Calculated properties

Task: estimate the r2SCAN result for BeCdSi2As4 in I-4, tetragonal.
Answer: maximum thickness-shear-mode (TSM) coupling coefficient k² 0.2 %, largest effective e_31 of a substrate-clamped film 0.14 C m⁻² and energy-harvesting figure of merit FOM_max 0.2 GPa